Q: What does DFT-r2SCAN give for V2Re2FeSi (Cmmm)?
A: The net magnetic moment μ is 0.00 μB/atom.

Q: What does DFT-r2SCAN give for NaMnB2O5 (#15)?
A: The net magnetic moment μ is 0.00 μB/atom.